Simulation summary

Compound; Space group; Functional; Result
Mg2BaI6; P-31m, trigonal; r²SCAN; total spin moment 0.00 μB/formula unit
Zn14Ir14B; P3, trigonal; revTPSS; net moment 0.00 μB/formula unit